Simulation summary

TiVN₂ (titanium vanadium nitride) (P4/mmm) | DFT (r2SCAN) | nearest-neighbour bond length d(Ti–N) 2.10 Å | nearest-neighbour bond length d(V–N) 2.10 Å
CaAsI (P2₁/m) | r²SCAN+rVV10 | shortest As–As distance 2.57 Å | nearest-neighbour bond length d(Ca–As) 3.00 Å | nearest-neighbour bond length d(Ca–I) 3.20 Å
Rb₃CaZn₂F₉ (rubidium calcium zinc fluoride) (P3̄m1) | DFT (r2SCAN) | nearest-neighbour bond length d(Zn–F) 2.03 Å | nearest-neighbour bond length d(Ca–F) 2.22 Å | nearest-neighbour bond length d(Rb–F) 2.94 Å
intermetallic Mg₃InGa₈ (P3m1) | DFT (r2SCAN) | shortest Ga–Ga distance 2.64 Å | nearest-neighbour bond length d(Mg–In) 2.96 Å | nearest-neighbour bond length d(Mg–Ga) 2.97 Å